Simulation summary

Task: estimate the r2SCAN result for Ag$_3$KS$_2$ in C2/m.
Answer: crystallographic density D$_x$ 5.30 g/cm³, formation energy with respect to competing phases 21 meV atom⁻¹ and cohesive energy of the solid 3.05 eV atom⁻¹